Calculated properties

[LDA] Ga6AlN2Sb5 (Cm, #8) (remark: doubtful: it includes the strain energy of another functional's geometry): enthalpy of formation = -0.08 eV/atom